r2SCAN + spin-orbit coupling gives NaCu3Te2 [R-3m] (remark: The undoped crystal's own electrons and holes change the coefficient by 10 μV/K or more up to 10¹⁸ per cm³ at 600 K and up to 10¹⁹ at 900 K, and the second set's often at heavier doping and lower temperature too. Those values, of which some even have their sign reversed, hang on the gap, and on giving electrons and holes the same relaxation time. r2SCAN usually makes a gap too narrow. HSE06 gives these bands a gap of 0.79 eV) an intrinsic electrical conductivity in the a direction divided by the relaxation time at room temperature of 0.00042 ×10¹⁸ per Ω m s, an intrinsic electrical conductivity in the a direction divided by the relaxation time at 600 K of 0.057 ×10¹⁸ per Ω m s, an intrinsic electrical conductivity in the a direction divided by the relaxation time at 900 K of 0.38 ×10¹⁸ per Ω m s, an intrinsic c-axis conductivity normalised by the relaxation time τ at room temperature of 0.00029 ×10¹⁸ per Ω m s, an intrinsic c-axis conductivity normalised by the relaxation time τ at 600 K of 0.049 ×10¹⁸ per Ω m s and an intrinsic c-axis conductivity normalised by the relaxation time τ at 900 K of 0.37 ×10¹⁸ per Ω m s. r2SCAN + spin-orbit coupling predicts that bismuth(III) telluride [No. 164] (remark: The undoped crystal's own electrons and holes change the coefficient by 10 μV/K or more up to 10¹⁹ per cm³ at 300 K, up to 10²⁰ at 600 K and up to 10²⁰ at 900 K, and the second set's often at heavier doping and lower temperature too. Those values, of which some even have their sign reversed, hang on the gap, and on giving electrons and holes the same relaxation time. r2SCAN usually makes a gap too narrow. HSE06 gives these bands a gap of 0.11 eV) has a ratio of electrical conductivity to relaxation time at room temperature without doping of 0.43 ×10¹⁸ per Ω m s, a ratio of electrical conductivity to relaxation time at 600 K without doping of 2.5 ×10¹⁸ per Ω m s and a ratio of electrical conductivity to relaxation time at 900 K without doping of 5.2 ×10¹⁸ per Ω m s. HSE06 + spin-orbit coupling predicts that copper zinc tin sulfide [No. 111] has an intrinsic electrical conductivity in the a direction divided by the relaxation time at 600 K of 0.00043 ×10¹⁸ per Ω m s, an intrinsic electrical conductivity in the a direction divided by the relaxation time at 900 K of 0.021 ×10¹⁸ per Ω m s, an intrinsic c-axis conductivity normalised by the relaxation time τ at 600 K of 0.00041 ×10¹⁸ per Ω m s and an intrinsic c-axis conductivity normalised by the relaxation time τ at 900 K of 0.020 ×10¹⁸ per Ω m s. r2SCAN + spin-orbit coupling gives VTaAg6S8 [No. 115] (remark: The undoped crystal's own electrons and holes change the coefficient by 10 μV/K or more up to 10¹⁸ per cm³ at 900 K, and the second set's often at heavier doping and lower temperature too. Those values hang on the gap, and on giving electrons and holes the same relaxation time. r2SCAN usually makes a gap too narrow. HSE06 gives these bands a gap of 1.84 eV) an intrinsic electrical conductivity in the a direction divided by the relaxation time at 600 K of 0.00092 ×10¹⁸ per Ω m s, an intrinsic electrical conductivity in the a direction divided by the relaxation time at 900 K of 0.037 ×10¹⁸ per Ω m s, an intrinsic c-axis conductivity normalised by the relaxation time τ at 600 K of 0.0013 ×10¹⁸ per Ω m s and an intrinsic c-axis conductivity normalised by the relaxation time τ at 900 K of 0.051 ×10¹⁸ per Ω m s. r2SCAN + spin-orbit coupling gives Ca2Ba2P2Se [No. 139] (remark: The undoped crystal's own electrons and holes change the coefficient by 10 μV/K or more up to 10¹⁸ per cm³ at 600 K and up to 10¹⁹ at 900 K, and the second set's often at heavier doping and lower temperature too. Those values, of which some even have their sign reversed, hang on the gap, and on giving electrons and holes the same relaxation time. r2SCAN usually makes a gap too narrow. HSE06 gives these bands a gap of 1.00 eV) a ratio of electrical conductivity to relaxation time at 600 K without doping of 0.0097 ×10¹⁸ per Ω m s and a ratio of electrical conductivity to relaxation time at 900 K without doping of 0.14 ×10¹⁸ per Ω m s. HSE06 + spin-orbit coupling gives Ag2CaTe2 [No. 164] a ratio of electrical conductivity to relaxation time at 900 K without doping of 0.00019 ×10¹⁸ per Ω m s. r2SCAN + spin-orbit coupling gives VIn3O7 [No. 63] an intrinsic electrical conductivity in the a direction divided by the relaxation time at 900 K of 0.00028 ×10¹⁸ per Ω m s, an intrinsic b-axis conductivity per unit relaxation time (σ_b/τ) at T = 900 K of 0.00013 ×10¹⁸ per Ω m s and an intrinsic c-axis conductivity normalised by the relaxation time τ at 900 K of 0.00047 ×10¹⁸ per Ω m s. r2SCAN+U + spin-orbit coupling predicts that TiInF5 [No. 71] has a ratio of electrical conductivity to relaxation time at 900 K without doping of 0.00048 ×10¹⁸ per Ω m s. r2SCAN + spin-orbit coupling gives platinum(IV) sulfide [No. 166] (remark: The undoped crystal's own electrons and holes change the coefficient by 10 μV/K or more up to 10¹⁸ per cm³ at 900 K, and the second set's often at heavier doping and lower temperature too. Those values hang on the gap, and on giving electrons and holes the same relaxation time. r2SCAN usually makes a gap too narrow. HSE06 gives these bands a gap of 2.11 eV) a ratio of electrical conductivity to relaxation time at 900 K without doping of 0.0030 ×10¹⁸ per Ω m s. HSE06 + spin-orbit coupling predicts that Pb2Te3 [No. 15] has a ratio of electrical conductivity to relaxation time at room temperature without doping of 0.00096 ×10¹⁸ per Ω m s, a ratio of electrical conductivity to relaxation time at 600 K without doping of 0.17 ×10¹⁸ per Ω m s and a ratio of electrical conductivity to relaxation time at 900 K without doping of 1.2 ×10¹⁸ per Ω m s. r2SCAN + spin-orbit coupling gives Zn2SrAs2 [No. 164] (remark: The undoped crystal's own electrons and holes change the coefficient by 10 μV/K or more up to 10¹⁹ per cm³ at 900 K, and the second set's often at heavier doping and lower temperature too. Those values hang on the gap, and on giving electrons and holes the same relaxation time. r2SCAN usually makes a gap too narrow. HSE06 gives these bands a gap of 1.05 eV) a ratio of electrical conductivity to relaxation time at room temperature without doping of 8.9e-06 ×10¹⁸ per Ω m s, a ratio of electrical conductivity to relaxation time at 600 K without doping of 0.012 ×10¹⁸ per Ω m s and a ratio of electrical conductivity to relaxation time at 900 K without doping of 0.16 ×10¹⁸ per Ω m s. r2SCAN + spin-orbit coupling predicts that ZnCaSrN2 [No. 107] (remark: The undoped crystal's own electrons and holes change the coefficient by 10 μV/K or more up to 10¹⁸ per cm³ at 900 K, and the second set's often at heavier doping and lower temperature too. Those values hang on the gap, and on giving electrons and holes the same relaxation time. r2SCAN usually makes a gap too narrow. HSE06 gives these bands a gap of 1.68 eV) has a ratio of electrical conductivity to relaxation time at 600 K without doping of 0.00018 ×10¹⁸ per Ω m s and a ratio of electrical conductivity to relaxation time at 900 K without doping of 0.015 ×10¹⁸ per Ω m s. HSE06 + spin-orbit coupling gives Sr4N2S [No. 63] an intrinsic electrical conductivity in the a direction divided by the relaxation time at 900 K of 0.0020 ×10¹⁸ per Ω m s, an intrinsic b-axis conductivity per unit relaxation time (σ_b/τ) at T = 900 K of 0.0017 ×10¹⁸ per Ω m s and an intrinsic c-axis conductivity normalised by the relaxation time τ at 900 K of 0.0018 ×10¹⁸ per Ω m s. HSE06 + spin-orbit coupling gives ScBiO4 [No. 65] a ratio of electrical conductivity to relaxation time at 900 K without doping of 7.9e-05 ×10¹⁸ per Ω m s. HSE06 + spin-orbit coupling gives SbSe2 [No. 12] a ratio of electrical conductivity to relaxation time at 600 K without doping of 0.00021 ×10¹⁸ per Ω m s and a ratio of electrical conductivity to relaxation time at 900 K without doping of 0.015 ×10¹⁸ per Ω m s. HSE06 + spin-orbit coupling gives Sb2OSeS [No. 12] an intrinsic electrical conductivity in the most conductive direction divided by the relaxation time at 900 K of 0.0022 ×10¹⁸ per Ω m s, a second-highest principal conductivity over scattering time at 900 K without doping of 0.00031 ×10¹⁸ per Ω m s and an undoped electrical conductivity over relaxation time along the third principal axis at 900 K of 0.00022 ×10¹⁸ per Ω m s. r2SCAN + spin-orbit coupling gives palladium phosphide sulfide [No. 60] (remark: The undoped crystal's own electrons and holes change the coefficient by 10 μV/K or more up to 10¹⁹ per cm³ at 900 K, and the second set's often at heavier doping and lower temperature too. Those values, of which some even have their sign reversed, hang on the gap, and on giving electrons and holes the same relaxation time. r2SCAN usually makes a gap too narrow. HSE06 gives these bands a gap of 1.80 eV) an intrinsic electrical conductivity in the a direction divided by the relaxation time at 600 K of 0.00065 ×10¹⁸ per Ω m s, an intrinsic electrical conductivity in the a direction divided by the relaxation time at 900 K of 0.026 ×10¹⁸ per Ω m s, an intrinsic b-axis conductivity per unit relaxation time (σ_b/τ) at T = 600 K of 0.0010 ×10¹⁸ per Ω m s, an intrinsic b-axis conductivity per unit relaxation time (σ_b/τ) at T = 900 K of 0.045 ×10¹⁸ per Ω m s, an intrinsic c-axis conductivity normalised by the relaxation time τ at 600 K of 0.0015 ×10¹⁸ per Ω m s and an intrinsic c-axis conductivity normalised by the relaxation time τ at 900 K of 0.063 ×10¹⁸ per Ω m s. r2SCAN + spin-orbit coupling predicts that Bi2Ba4O [No. 11] (remark: The undoped crystal's own electrons and holes change the coefficient by 10 μV/K or more up to 10¹⁸ per cm³ at 600 K and up to 10¹⁹ at 900 K, and the second set's often at heavier doping and lower temperature too. Those values hang on the gap, and on giving electrons and holes the same relaxation time. r2SCAN usually makes a gap too narrow. HSE06 gives these bands a gap of 0.61 eV) has an undoped electrical conductivity over relaxation time along the third principal axis at room temperature of 4.6e-06 ×10¹⁸ per Ω m s, an undoped electrical conductivity over relaxation time along the third principal axis at 600 K of 0.0055 ×10¹⁸ per Ω m s and an undoped electrical conductivity over relaxation time along the third principal axis at 900 K of 0.071 ×10¹⁸ per Ω m s. r2SCAN + spin-orbit coupling gives ZrCu2Se3 [No. 12] (remark: The undoped crystal's own electrons and holes change the coefficient by 10 μV/K or more up to 10¹⁸ per cm³ at 600 K and up to 10¹⁹ at 900 K, and the second set's often at heavier doping and lower temperature too. Those values, of which some even have their sign reversed, hang on the gap, and on giving electrons and holes the same relaxation time. r2SCAN usually makes a gap too narrow) a ratio of electrical conductivity to relaxation time at room temperature without doping of 7.3e-05 ×10¹⁸ per Ω m s, a ratio of electrical conductivity to relaxation time at 600 K without doping of 0.034 ×10¹⁸ per Ω m s and a ratio of electrical conductivity to relaxation time at 900 K without doping of 0.36 ×10¹⁸ per Ω m s. HSE06 + spin-orbit coupling gives HgAg2SiSeS3 [No. 8] an intrinsic electrical conductivity in the most conductive direction divided by the relaxation time at 900 K of 0.0022 ×10¹⁸ per Ω m s, a second-highest principal conductivity over scattering time at 900 K without doping of 0.0021 ×10¹⁸ per Ω m s and an undoped electrical conductivity over relaxation time along the third principal axis at 900 K of 0.0012 ×10¹⁸ per Ω m s. r2SCAN + spin-orbit coupling predicts that silver bismuth disulfide [No. 166] (remark: The undoped crystal's own electrons and holes change the coefficient by 10 μV/K or more up to 10¹⁹ per cm³ at 600 K and up to 10²⁰ at 900 K, and the second set's often at heavier doping and lower temperature too. Those values hang on the gap, and on giving electrons and holes the same relaxation time. r2SCAN usually makes a gap too narrow. HSE06 gives these bands a gap of 0.67 eV) has a ratio of electrical conductivity to relaxation time at room temperature without doping of 0.0026 ×10¹⁸ per Ω m s, a ratio of electrical conductivity to relaxation time at 600 K without doping of 0.31 ×10¹⁸ per Ω m s and a ratio of electrical conductivity to relaxation time at 900 K without doping of 2.0 ×10¹⁸ per Ω m s. HSE06 + spin-orbit coupling predicts that AlYC [No. 63] has an intrinsic electrical conductivity in the a direction divided by the relaxation time at room temperature of 110 ×10¹⁸ per Ω m s, an intrinsic electrical conductivity in the a direction divided by the relaxation time at 600 K of 100 ×10¹⁸ per Ω m s, an intrinsic electrical conductivity in the a direction divided by the relaxation time at 900 K of 100 ×10¹⁸ per Ω m s, an intrinsic b-axis conductivity per unit relaxation time (σ_b/τ) at room temperature of 130 ×10¹⁸ per Ω m s, an intrinsic b-axis conductivity per unit relaxation time (σ_b/τ) at T = 600 K of 130 ×10¹⁸ per Ω m s and an intrinsic b-axis conductivity per unit relaxation time (σ_b/τ) at T = 900 K of 130 ×10¹⁸ per Ω m s. HSE06 + spin-orbit coupling gives In2CuAgTe2Se2 [No. 5] a ratio of electrical conductivity to relaxation time at 600 K without doping of 0.0048 ×10¹⁸ per Ω m s and a ratio of electrical conductivity to relaxation time at 900 K without doping of 0.075 ×10¹⁸ per Ω m s. HSE06 + spin-orbit coupling predicts that SnBi4Te7 [No. 164] has a ratio of electrical conductivity to relaxation time at room temperature without doping of 0.78 ×10¹⁸ per Ω m s, a ratio of electrical conductivity to relaxation time at 600 K without doping of 3.0 ×10¹⁸ per Ω m s and a ratio of electrical conductivity to relaxation time at 900 K without doping of 5.5 ×10¹⁸ per Ω m s. r2SCAN + spin-orbit coupling predicts that Ag2CaS2 [No. 164] has an intrinsic electrical conductivity in the a direction divided by the relaxation time at 900 K of 0.0037 ×10¹⁸ per Ω m s and an intrinsic c-axis conductivity normalised by the relaxation time τ at 900 K of 0.0051 ×10¹⁸ per Ω m s. r2SCAN + spin-orbit coupling gives Ag2SnTeSe2 [Cmc21] (remark: The undoped crystal's own electrons and holes change the coefficient by 10 μV/K or more up to 10¹⁸ per cm³ at 300 K, up to 10¹⁹ at 600 K and up to 10²⁰ at 900 K, and the second set's often at heavier doping and lower temperature too. Those values, of which some even have their sign reversed, hang on the gap, and on giving electrons and holes the same relaxation time. r2SCAN usually makes a gap too narrow. HSE06 gives these bands a gap of 0.63 eV) an intrinsic electrical conductivity in the a direction divided by the relaxation time at room temperature of 0.025 ×10¹⁸ per Ω m s, an intrinsic electrical conductivity in the a direction divided by the relaxation time at 600 K of 0.35 ×10¹⁸ per Ω m s, an intrinsic electrical conductivity in the a direction divided by the relaxation time at 900 K of 1.0 ×10¹⁸ per Ω m s, an intrinsic b-axis conductivity per unit relaxation time (σ_b/τ) at room temperature of 0.031 ×10¹⁸ per Ω m s, an intrinsic b-axis conductivity per unit relaxation time (σ_b/τ) at T = 600 K of 0.42 ×10¹⁸ per Ω m s and an intrinsic b-axis conductivity per unit relaxation time (σ_b/τ) at T = 900 K of 1.2 ×10¹⁸ per Ω m s. HSE06 + spin-orbit coupling gives CuLaSe2 [No. 14] a ratio of electrical conductivity to relaxation time at 900 K without doping of 0.00013 ×10¹⁸ per Ω m s. r2SCAN + spin-orbit coupling gives Ta3S2 [No. 39] (remark: The undoped crystal's own electrons and holes change the coefficient by 10 μV/K or more up to 10²⁰ per cm³ at 300 K, up to 10²⁰ at 600 K and up to 10²¹ at 900 K, and the second set's often at heavier doping and lower temperature too. Those values hang on the overlap, and on giving electrons and holes the same relaxation time. r2SCAN can close a real gap. HSE06 gives these bands no gap) an intrinsic c-axis conductivity normalised by the relaxation time τ at room temperature of 6.8 ×10¹⁸ per Ω m s, an intrinsic c-axis conductivity normalised by the relaxation time τ at 600 K of 13 ×10¹⁸ per Ω m s and an intrinsic c-axis conductivity normalised by the relaxation time τ at 900 K of 19 ×10¹⁸ per Ω m s. r2SCAN + spin-orbit coupling predicts that dimagnesium carbide [No. 225] (remark: The undoped crystal's own electrons and holes change the coefficient by 10 μV/K or more up to 10¹⁸ per cm³ at 900 K, and the second set's often at heavier doping and lower temperature too. Those values hang on the gap, and on giving electrons and holes the same relaxation time. r2SCAN usually makes a gap too narrow. HSE06 gives these bands a gap of 1.39 eV) has a ratio of electrical conductivity to relaxation time at 600 K without doping of 0.00047 ×10¹⁸ per Ω m s and a ratio of electrical conductivity to relaxation time at 900 K without doping of 0.029 ×10¹⁸ per Ω m s. HSE06 + spin-orbit coupling predicts that Ru3Nb2Si2 [No. 160] has a ratio of electrical conductivity to relaxation time at 600 K without doping of 0.015 ×10¹⁸ per Ω m s and a ratio of electrical conductivity to relaxation time at 900 K without doping of 0.25 ×10¹⁸ per Ω m s. HSE06 + spin-orbit coupling predicts that Zn2HgTe3 [No. 9] has a ratio of electrical conductivity to relaxation time at 600 K without doping of 4.5e-05 ×10¹⁸ per Ω m s and a ratio of electrical conductivity to relaxation time at 900 K without doping of 0.0033 ×10¹⁸ per Ω m s. r2SCAN + spin-orbit coupling predicts that SrSnSe2 [Cm] (remark: The undoped crystal's own electrons and holes change the coefficient by 10 μV/K or more up to 10¹⁸ per cm³ at 600 K and up to 10¹⁹ at 900 K, and the second set's often at heavier doping and lower temperature too. Those values hang on the gap, and on giving electrons and holes the same relaxation time. r2SCAN usually makes a gap too narrow. HSE06 gives these bands a gap of 0.62 eV) has an intrinsic electrical conductivity in the most conductive direction divided by the relaxation time at room temperature of 0.00014 ×10¹⁸ per Ω m s, an intrinsic electrical conductivity in the most conductive direction divided by the relaxation time at 600 K of 0.049 ×10¹⁸ per Ω m s, an intrinsic electrical conductivity in the most conductive direction divided by the relaxation time at 900 K of 0.46 ×10¹⁸ per Ω m s, a second-highest principal conductivity over scattering time at room temperature without doping of 6.1e-05 ×10¹⁸ per Ω m s, a second-highest principal conductivity over scattering time at 600 K without doping of 0.023 ×10¹⁸ per Ω m s and a second-highest principal conductivity over scattering time at 900 K without doping of 0.22 ×10¹⁸ per Ω m s.